Li3LuAs2 (space group No. 164)
functional: r²SCAN
energy above hull: 4 meV/atom
cohesive energy: 3.58 eV/atom
density: 5.70 g/cm³

NiP3O9 (space group Pbcm)
functional: r2SCAN+U
energy above hull: 56 meV/atom
density: 2.65 g/cm³

monoclinic C<sub>3</sub>H<sub>5</sub>N<sub>4</sub>NaO<sub>6</sub> (space group #14)
functional: r2SCAN+rVV10
energy above hull: 520 meV/atom
cohesive energy: 4.28 eV/atom
density: 1.94 g/cm³

cubic lithium europium iridium hydride LiEuIrH<sub>6</sub> (space group #216)
functional: r²SCAN
energy above hull: 0.0 meV/atom
cohesive energy: 3.39 eV/atom
density: 6.33 g/cm³
formation energy with spin-orbit coupling: -0.623 eV/atom

FrSbBrF3 (space group P-1)
functional: r²SCAN
energy above hull: 0.0 meV/atom
density: 5.14 g/cm³
formation energy with spin-orbit coupling: -2.344 eV/atom

triclinic CaH<sub>6</sub>S<sub>4</sub>O<sub>16</sub> (space group #2)
functional: r2SCAN+rVV10
energy above hull: 4 meV/atom
cohesive energy: 4.25 eV/atom
density: 2.26 g/cm³

rhombohedral chromium vanadium molybdenum oxide CrV<sub>2</sub>MoO<sub>6</sub> (space group #146)
functional: r2SCAN+U
energy above hull: 15 meV/atom
density: 5.48 g/cm³

trigonal rubidium potassium zinc arsenide RbKZn<sub>2</sub>As<sub>2</sub> (space group #164)
functional: r2SCAN+rVV10
energy above hull: 0.0 meV/atom
cohesive energy: 2.45 eV/atom
density: 4.20 g/cm³

Ba3ScUS6 (space group R-3c)
functional: r2SCAN+rVV10
energy above hull: 0.0 meV/atom
cohesive energy: 5.55 eV/atom
density: 5.01 g/cm³
formation energy with spin-orbit coupling: -2.330 eV/atom

TiVO4 (space group C2221)
functional: r2SCAN+U
energy above hull: 30 meV/atom
density: 4.01 g/cm³

AgNpO2(SeO3) (space group P21/c)
functional: r2SCAN+U
energy above hull: 14 meV/atom
density: 7.01 g/cm³

orthorhombic MoCsO<sub>2</sub>Cl<sub>3</sub> (space group #74)
functional: r2SCAN+rVV10
energy above hull: 72 meV/atom
cohesive energy: 4.14 eV/atom
density: 3.24 g/cm³

cubic yttrium copper antimonide Y<sub>3</sub>Cu<sub>3</sub>Sb<sub>4</sub> (space group #220)
functional: r²SCAN
energy above hull: 8 meV/atom
cohesive energy: 4.25 eV/atom
density: 7.16 g/cm³
formation energy with spin-orbit coupling: -0.830 eV/atom

trigonal yttrium indium telluride YInTe<sub>2</sub> (space group #156)
functional: r2SCAN+rVV10
energy above hull: 120 meV/atom
cohesive energy: 4.04 eV/atom
density: 5.12 g/cm³
formation energy with spin-orbit coupling: -1.033 eV/atom

orthorhombic barium lead telluride BaPb<sub>4</sub>Te<sub>5</sub> (space group #71)
functional: r2SCAN+rVV10
energy above hull: 24 meV/atom
cohesive energy: 3.51 eV/atom
density: 7.39 g/cm³
formation energy with spin-orbit coupling: -0.715 eV/atom

monoclinic Tl<sub>2</sub>Cu<sub>5</sub>Cm<sub>3</sub>S<sub>8</sub> (space group #8)
functional: r²SCAN
energy above hull: 2 meV/atom
cohesive energy: 4.40 eV/atom
density: 7.53 g/cm³
net moment: 0.00 μB per formula unit
formation energy with spin-orbit coupling: -1.114 eV/atom

trigonal potassium lithium zirconium chloride KLiZrCl<sub>6</sub> (space group #163)
functional: r2SCAN+rVV10
energy above hull: 15 meV/atom
cohesive energy: 4.05 eV/atom
density: 2.37 g/cm³

LaSi3N5 (space group P212121)
functional: r²SCAN
energy above hull: 0.0 meV/atom
cohesive energy: 6.13 eV/atom
density: 4.56 g/cm³

tetragonal Ba-Ag-In compound Ba<sub>4</sub>AgIn<sub>2</sub> (space group #139)
functional: r²SCAN
energy above hull: 67 meV/atom
cohesive energy: 2.62 eV/atom
density: 4.97 g/cm³

rhombohedral calcium cadmium palladium oxide Ca<sub>3</sub>Cd<sub>3</sub>PdO<sub>8</sub> (space group #166)
functional: r²SCAN
energy above hull: 0.0 meV/atom
cohesive energy: 4.36 eV/atom
density: 5.60 g/cm³

monoclinic BaKAsS<sub>4</sub> (space group #11)
functional: r2SCAN+rVV10
energy above hull: 0.0 meV/atom
cohesive energy: 3.88 eV/atom
density: 3.20 g/cm³

Sr15Pd5O24 (space group C2)
functional: r²SCAN
energy above hull: 21 meV/atom
cohesive energy: 4.94 eV/atom
density: 5.79 g/cm³

La3CrWO6S3 (space group P63/m)
functional: r²SCAN
energy above hull: 0.0 meV/atom
cohesive energy: 6.33 eV/atom
density: 6.53 g/cm³
formation energy with spin-orbit coupling: -2.815 eV/atom

YZn3As3 (space group Ama2)
functional: r²SCAN
energy above hull: 0.0 meV/atom
cohesive energy: 3.13 eV/atom
density: 5.70 g/cm³